Computed values

We ran HISS+SOC on PbBaO$_3$ in R-3 and found that its calculated lowest direct band-gap energy E$_{dir}$ is 3.951 eV.